compound & symmetry & functional & static refractive index n(0) averaged over directions & birefringence (n$_e$ − n$_o$) \\
\hline
YGa6AlN8 & P-42m & PBEsol & 2.490 & 0.006 \\